Simulation summary

crystal & space group & functional & result \\
\hline
Heusler TiCu2In & Fm-3m & DFT (PBEsol) & DOS near EF (about ±0.2 eV) 0.474 states/eV per atom; Fermi velocity averaged over the Fermi surface 4.531 10⁵ m/s; polycrystalline shear modulus in the Voigt-Reuss-Hill approximation 52.10 GPa; E_Hill 138.5 GPa; elastic stiffness constant C11 164.8 GPa; elastic stiffness constant C12 120.6 GPa \\
BaMg2Si2 & I4/mmm & DFT-LDA & DOS near EF (about ±0.2 eV) 0.309 states/eV per atom \\